Calculated properties

At the PBEsol + spin-orbit coupling level, TiAl3-type Pd3Ta shows an electron-phonon resistivity at 300 K of 10.0 micro-ohm cm.
According to r2SCAN+U, CrPaAs2O8 [Cm, No. 8] has a net magnetization of 0.22 T and a spin polarisation P(E_F) of -36 %.
At the LDA level, TiY2LaO [P4/mmm, No. 123] (using the LaY2ZrO cell parameters) shows a magnetization M of 0.00 μ_B/atom.
At the r2SCAN level, Sr3Ba11 [Immm, No. 71] shows a logarithmic volume derivative of the magnetic moment of -0.09 and a bulk modulus of elasticity of 8.5 GPa.
At the r2SCAN level, MoMg3N4 [P-62m, No. 189] (remark: the magnetic order is undecided) shows a magnetization M of 0.01 μ_B/atom.
According to r2SCAN, Zn4Au3Mg [Immm, No. 71] has an Au 5d electron count per atom (filled states) of 9.8, an occupied Au 5d band center relative to the Fermi level of -5.34 eV, a Zn 3d electron count per atom (filled states) of 10 and an occupied Zn 3d band center relative to the Fermi level of -7.97 eV.
According to HSE06 + spin-orbit coupling, holes in stannite SnCdCu2Te4 has a maximum PF/τ at room temperature of 4.9 ×10¹⁰ W/(m K² s), a maximum PF/τ at 600 K of 15 ×10¹⁰ W/(m K² s) and a maximum PF/τ at 900 K of 31 ×10¹⁰ W/(m K² s).
At the r2SCAN level, Cr4As3 [Cm, No. 8] shows a logarithmic volume derivative of the magnetic moment of 0.77 and a bulk modulus of elasticity of 92.9 GPa.
At the HSE06 + spin-orbit coupling level, GaAs0.9375P0.0625/In0.4375Al0.4375Ga0.125P on GaAs(001) shows a valence band discontinuity ΔE_v (positive if higher in the first layer) of 0.703 eV, a calculated band gap E_g of the first layer of 1.354 eV and a calculated band gap E_g of the second layer of 2.164 eV.
At the r2SCAN + spin-orbit coupling level, electrons in delta-uranic oxide (remark: The undoped crystal's own electrons and holes change the coefficient by 10 μV/K or more up to 10¹⁹ per cm³ at 900 K, and the second set's often at heavier doping and lower temperature too. Those values, of which some even have their sign reversed, hang on the gap, and on giving electrons and holes the same relaxation time. r2SCAN usually makes a gap too narrow. HSE06 gives these bands a gap of 2.39 eV) shows a S (900 K, doping 1e+18 cm⁻³) of 346 μV K⁻¹, a S (900 K, doping 1e+19 cm⁻³) of -551 μV K⁻¹, a S (900 K, doping 1e+20 cm⁻³) of -449 μV K⁻¹ and a S (900 K, doping 1e+21 cm⁻³) of -262 μV K⁻¹.
According to r2SCAN+rVV10, Ga2Se2S [I41md, No. 109] has a max. phonon frequency of 403 cm⁻¹, an ω_LO,max at Γ of 401 cm⁻¹, an average phonon frequency of 179 cm⁻¹, a Debye temp. (from avg. phonon frequency) of 343 K, a largest phonon band gap of 81 cm⁻¹ and a phonon zero-point energy E_ZP of 33.2 meV per atom.
At the r2SCAN level, La4PdZn3 [P4/mmm] shows an imaginary part of the interband dielectric function at 3 eV of 8.6 and an imaginary part of the interband dielectric function at 5 eV of 8.4.